Simulation summary

Mg2Pd3Sn2 [R3m] | r2SCAN meta-GGA | visible light transmission (VLT) through a 10 nm film 60 % | hyperbolic spectral bandwidth Δ(ħω) 0.00 eV | average interband dielectric loss factor ε″ over the 800–2500 nm band 28
SrCa<sub>3</sub>Au [P2<sub>1</sub>/m] | r2SCAN meta-GGA | visible light transmission (VLT) through a 10 nm film 57 % | hyperbolic spectral bandwidth Δ(ħω) 0.00 eV | average interband dielectric loss factor ε″ over the 800–2500 nm band 31
TlMo<sub>3</sub>Se<sub>3</sub> [P6<sub>3</sub>/m] | r2SCAN meta-GGA | visible light transmission (VLT) through a 10 nm film 28 % | hyperbolic spectral bandwidth Δ(ħω) 0.36 eV | average interband dielectric loss factor ε″ over the 800–2500 nm band 0.78
Ba5Pt2In [Immm] | r2SCAN meta-GGA | visible light transmission (VLT) through a 10 nm film 56 % | hyperbolic spectral bandwidth Δ(ħω) 0.00 eV | average interband dielectric loss factor ε″ over the 800–2500 nm band 26
KPb2Cl6 [P42/mnm] | r2SCAN+rVV10 | visible light transmission (VLT) through a 10 nm film 87 % | hyperbolic spectral bandwidth Δ(ħω) 0.45 eV | average interband dielectric loss factor ε″ over the 800–2500 nm band 1.0
La3O2N [Fddd] | r2SCAN meta-GGA | visible light transmission (VLT) through a 10 nm film 90 % | hyperbolic spectral bandwidth Δ(ħω) 0.00 eV | average interband dielectric loss factor ε″ over the 800–2500 nm band 1.4
Sc<sub>3</sub>N<sub>2</sub>S [P6<sub>3</sub>/mmc] | r2SCAN meta-GGA | visible light transmission (VLT) through a 10 nm film 79 % | hyperbolic spectral bandwidth Δ(ħω) 0.68 eV | average interband dielectric loss factor ε″ over the 800–2500 nm band 9.7
Sc3Hf4NbN8 [R-3m] | r2SCAN meta-GGA | visible light transmission (VLT) through a 10 nm film 69 % | hyperbolic spectral bandwidth Δ(ħω) 0.00 eV | average interband dielectric loss factor ε″ over the 800–2500 nm band 40
BaAgO2 [P4/mmm] | r2SCAN meta-GGA | visible light transmission (VLT) through a 10 nm film 89 % | hyperbolic spectral bandwidth Δ(ħω) 1.77 eV | average interband dielectric loss factor ε″ over the 800–2500 nm band 0.31
CuZnS<sub>2</sub> [P-4m2] | r2SCAN meta-GGA | visible light transmission (VLT) through a 10 nm film 87 % | hyperbolic spectral bandwidth Δ(ħω) 0.00 eV | average interband dielectric loss factor ε″ over the 800–2500 nm band 9.1
GdRh<sub>2</sub>In [P4/mmm] | r2SCAN meta-GGA | visible light transmission (VLT) through a 10 nm film 23 % | hyperbolic spectral bandwidth Δ(ħω) 0.00 eV | average interband dielectric loss factor ε″ over the 800–2500 nm band 35